Computed values

Task: estimate the r²SCAN result for CaCu6Zn6 (space group No. 71).
Answer: product of resistivity and electron mean free path along the least favourable axis 14.0 ×10⁻¹⁶ Ω m²

Task: estimate the r²SCAN result for Pd2Cu3Ga8 (space group No. 65).
Answer: product of resistivity and electron mean free path along the least favourable axis 13.9 ×10⁻¹⁶ Ω m²

Task: estimate the r²SCAN result for Pt3Ag2 (space group No. 8).
Answer: product of resistivity and electron mean free path along the least favourable axis 20.0 ×10⁻¹⁶ Ω m²

Task: estimate the r²SCAN result for Cu2ZnAl (space group No. 25).
Answer: product of resistivity and electron mean free path along the least favourable axis 10.5 ×10⁻¹⁶ Ω m²

Q: What does r²SCAN+rVV10 give for AuRuTe4 (space group No. 10)?
A: The product of resistivity and electron mean free path along the least favourable axis is 117 ×10⁻¹⁶ Ω m².

Task: estimate the r²SCAN result for Ni9IrGe2 (space group P4/mmm).
Answer: product of resistivity and electron mean free path along the least favourable axis 20.4 ×10⁻¹⁶ Ω m² and transport spin polarization 45 %

Q: What does r²SCAN give for Co4Ni3 (space group Immm)?
A: The product of resistivity and electron mean free path along the least favourable axis is 10.4 ×10⁻¹⁶ Ω m² and the transport spin polarization is 59 %.

Task: estimate the r²SCAN result for BaCu2Au9 (space group I41/amd).
Answer: product of resistivity and electron mean free path along the least favourable axis 21.7 ×10⁻¹⁶ Ω m²

Q: What does r²SCAN+U give for EuNpO4 (space group No. 166)?
A: The product of resistivity and electron mean free path along the least favourable axis is 534 ×10⁻¹⁶ Ω m² and the transport spin polarization is 100 %.

Task: estimate the r²SCAN result for HfTiGe2Sb2 (space group P4mm).
Answer: product of resistivity and electron mean free path along the least favourable axis 49.6 ×10⁻¹⁶ Ω m²

Task: estimate the r²SCAN result for HfZnGe (space group No. 139).
Answer: product of resistivity and electron mean free path along the least favourable axis 28.6 ×10⁻¹⁶ Ω m²

Task: estimate the r²SCAN result for Rh2FeGa (space group P4/mmm).
Answer: product of resistivity and electron mean free path along the least favourable axis 31.4 ×10⁻¹⁶ Ω m²

Q: What does r²SCAN give for CaMn2Si2 (space group No. 139)?
A: The product of resistivity and electron mean free path along the least favourable axis is 43.5 ×10⁻¹⁶ Ω m².

Task: estimate the r²SCAN result for ScAgZn (space group P63/mmc).
Answer: product of resistivity and electron mean free path along the least favourable axis 17.0 ×10⁻¹⁶ Ω m²

Task: estimate the r²SCAN result for La3Mn2Si2N3 (space group No. 139).
Answer: product of resistivity and electron mean free path along the least favourable axis 252 ×10⁻¹⁶ Ω m²

Task: estimate the r²SCAN result for CaZn4Si3 (space group P4/mmm).
Answer: product of resistivity and electron mean free path along the least favourable axis 36.7 ×10⁻¹⁶ Ω m²

Q: What does r²SCAN give for Cs2AgAu (space group No. 38)?
A: The product of resistivity and electron mean free path along the least favourable axis is 776 ×10⁻¹⁶ Ω m².

Task: estimate the r²SCAN result for Y3Au4Zn7 (space group No. 12).
Answer: product of resistivity and electron mean free path along the least favourable axis 27.0 ×10⁻¹⁶ Ω m²

Task: estimate the r²SCAN+rVV10 result for TaPt2Se3 (space group No. 11).
Answer: product of resistivity and electron mean free path along the least favourable axis 142 ×10⁻¹⁶ Ω m²

Task: estimate the r²SCAN result for ordered SrCu2Sb1.5As0.5 (space group No. 115).
Answer: product of resistivity and electron mean free path along the least favourable axis 62.4 ×10⁻¹⁶ Ω m²

Task: estimate the r²SCAN result for La2IrAl3 (space group P63/mmc).
Answer: product of resistivity and electron mean free path along the least favourable axis 41.0 ×10⁻¹⁶ Ω m² and transport spin polarization 16 %

Task: estimate the r²SCAN result for Y3Ru2Sn7 (space group No. 65).
Answer: product of resistivity and electron mean free path along the least favourable axis 35.4 ×10⁻¹⁶ Ω m²

Q: What does r²SCAN give for TiPtAl (space group No. 190)?
A: The product of resistivity and electron mean free path along the least favourable axis is 59.8 ×10⁻¹⁶ Ω m².

Task: estimate the r²SCAN result for Sr3Pd3In8 (space group Immm).
Answer: product of resistivity and electron mean free path along the least favourable axis 35.4 ×10⁻¹⁶ Ω m²

Q: What does r²SCAN give for CaNi2Al (space group P63/mmc)?
A: The product of resistivity and electron mean free path along the least favourable axis is 24.8 ×10⁻¹⁶ Ω m².

Q: What does r²SCAN give for TaPd4Cu (space group No. 12)?
A: The product of resistivity and electron mean free path along the least favourable axis is 16.9 ×10⁻¹⁶ Ω m².

Q: What does r²SCAN give for La2MnPd3Ge4 (space group No. 115)?
A: The product of resistivity and electron mean free path along the least favourable axis is 87.7 ×10⁻¹⁶ Ω m².

Q: What does r²SCAN give for Nb2Ni3Ga (space group No. 69)?
A: The product of resistivity and electron mean free path along the least favourable axis is 19.4 ×10⁻¹⁶ Ω m².

Q: What does r²SCAN give for Ba4GdPd3O12 (space group No. 12)?
A: The product of resistivity and electron mean free path along the least favourable axis is 143 ×10⁻¹⁶ Ω m² and the transport spin polarization is 98 %.

Task: estimate the r²SCAN result for Ca3Cu4Zn4 (space group No. 71).
Answer: product of resistivity and electron mean free path along the least favourable axis 13.5 ×10⁻¹⁶ Ω m²

Task: estimate the r²SCAN result for PdAgAu6 (space group No. 38).
Answer: product of resistivity and electron mean free path along the least favourable axis 10.8 ×10⁻¹⁶ Ω m²

Q: What does r²SCAN give for La2MgPd (space group P4/mmm)?
A: The product of resistivity and electron mean free path along the least favourable axis is 18.9 ×10⁻¹⁶ Ω m².